First-principles data

DFT-r2SCAN predicts that Cd3Tb [P63/mmc] has a median phonon energy weighted by contribution to the resistivity at 77 K of 8.5 meV.

DFT-r2SCAN predicts that V7Ge [Pm-3] has a median phonon energy weighted by contribution to the resistivity at 77 K of 21 meV.

PBEsol + spin-orbit coupling predicts that Sn3Ba [P63/mmc] has a median phonon energy weighted by contribution to the resistivity at 77 K of 8.0 meV.

DFT-r2SCAN gives AuNi2Ge4 [R-3m] a median phonon energy weighted by contribution to the resistivity at 77 K of 10 meV.

DFT-r2SCAN predicts that TaYB4 [P6/mmm] has a median phonon energy weighted by contribution to the resistivity at 77 K of 20 meV.

DFT-r2SCAN predicts that ScCo2Si2 [I4/mmm] has a median phonon energy weighted by contribution to the resistivity at 77 K of 20 meV.

PBEsol + spin-orbit coupling predicts that WSi [P4/nmm] has a median phonon energy weighted by contribution to the resistivity at 77 K of 19 meV.

PBEsol + spin-orbit coupling predicts that Ru4Ta3Mg [I4/mmm] has a median phonon energy weighted by contribution to the resistivity at 77 K of 16 meV.